First-principles data

Crystal	Space group	Method	Remark	Result
Ag4ZnIn2	C2/m, monoclinic	PET-OMat-S (machine-learned potential)	-	volume of the unit cell (14 atoms) 279.1 Å³
BaSr2Au3O6	C2/m, monoclinic	r²SCAN+D3(BJ)-ATM	-	volume of the unit cell (Z = 2) 497.0 Å³; volume per atom 20.71 Å³
Ta2Se8I	I422, tetragonal	DFT (PBE)	-	volume of the unit cell (44 atoms) 1244 Å³; volume per atom 28.27 Å³
W2SSe3	P3m1, trigonal	GFN1-xTB (tight binding)	-	volume of the unit cell (6 atoms) 109.9 Å³
Os2Si	C2/m, monoclinic	r2SCAN meta-GGA	-	volume of the unit cell 159.7 Å³; number of formula units Z 4
WGaP	C2, monoclinic	DFT (PBEsol)	doubtful: it relaxed to a cell whose proportions differ from the given one's by over 8%	volume of the unit cell 250.3 Å³; number of formula units Z 6; volume per atom 13.91 Å³
Cr(SeO3)2	P2_1/c, monoclinic	r²SCAN+rVV10	-	volume of the unit cell 230.8 Å³; number of atoms in the cell 18; volume per atom 12.82 Å³
TiIrSi	Pnma	MS1	-	volume of the unit cell (12 atoms) 172.5 Å³; volume per atom 14.37 Å³